Simulation summary

| Formula | Space group | Case | Method | Calculated band gap [eV] |
|---|---|---|---|---|
| TiNbC | P3m1, trigonal | ordering with P3m1 symmetry, 25% of pairs unlike | DFT-HSE06 | 0.00 |